Simulation summary

KCuF4 (Cmc21) by r2SCAN+rVV10 -> unit cell volume 324.5 Å³, number of atoms in the cell 24
Nb2PtAl3 (R-3m) by HSE06 -> unit cell volume (hexagonal axes) 279.8 Å³, number of formula units Z 3
BeZn3O4 (P3m1) by MACE-MPA-0+D3(BJ) (machine-learned potential) -> unit cell volume 86.88 Å³, number of atoms in the cell 8, volume per atom 10.86 Å³
Sr3Ca3Ag4Zn2 (C2/m) by r²SCAN -> volume of the unit cell 652.1 Å³, number of formula units Z 2
ordered In0.6Al0.4N (Imm2) by r²SCAN -> unit cell volume 265.8 Å³, number of atoms in the cell 20
spinel FeV2O4 by HSE06+D3 (remark: D3 may have made this false) -> unit cell volume (56 atoms) 590.8 Å³, volume per atom 10.55 Å³
Mg4Hf2SnSiN8 (P1) by GGA-PBE -> volume of the unit cell (16 atoms) 212.7 Å³, volume per atom 13.29 Å³
BaSb3 (P21/c) by GGA-PBEsol -> unit-cell volume (Z = 4) 555.7 Å³, volume per atom 34.73 Å³
CuSnP (P4/nmm) by r2SCAN+rVV10 -> unit cell volume 110.8 Å³, number of atoms in the cell 6
chalcopyrite ZnGeAs2 by PET-OMat-S (machine-learned potential) -> conventional cell volume 376.9 Å³, number of atoms in the cell 16
Hf2PtNiSi2 (R3m) by mBEEF -> unit cell volume (hexagonal axes, Z = 3) 303.2 Å³
Rh3Cu2Ag2 (I4/mmm) by r²SCAN -> unit-cell volume (14 atoms) 198.1 Å³
PtCuSn2 (P-3m1) by GGA-PBEsol -> volume of the conventional unit cell 76.89 Å³, number of formula units Z 1, volume per atom 19.22 Å³
InAuO (Cmme) by GGA-PBE -> conventional cell volume 258.8 Å³, number of atoms in the cell 12
RbMgP (P4/nmm) by PBEsol+D3 -> cell volume 152.5 Å³, number of atoms in the cell 6
Zr3MoC4 (R-3m) by PET-MAD-S 1.6 (machine-learned potential) -> unit-cell volume (hexagonal axes) 294.8 Å³, number of formula units Z 3, volume per atom 12.28 Å³
La7Pt8Bi3 (P6/mmm) by GGA-PBE -> conventional cell volume 456.3 Å³, number of formula units Z 1, volume per atom 25.35 Å³
CaMg2Sb2O8 (P-3) by r²SCAN -> volume of the conventional unit cell 209.3 Å³, number of atoms in the cell 13
CdTl4Sb4Te (R3m) by PET-MAD-S 1.6 (machine-learned potential) -> volume of the conventional unit cell (hexagonal axes) 1109 Å³, number of atoms in the cell 30, volume per atom 36.97 Å³
MnSbO2(OH) (Cc) by BEEF-vdW -> cell volume 349.2 Å³, number of formula units Z 4
Ag (Fm-3m) by GGA-PBE -> cell volume (4 atoms) 71.29 Å³, volume per atom 17.82 Å³
Li4ClF3 (Pm-3m) by GGA-PBE -> unit cell volume 87.47 Å³, number of formula units Z 1
HfPd (Pmma) by OFR2 -> volume of the conventional unit cell 70.55 Å³, number of atoms in the cell 4
HfCrTiN3 (Imm2) by GGA-PBEsol -> cell volume V (12 atoms) 117.8 Å³, volume per atom 9.820 Å³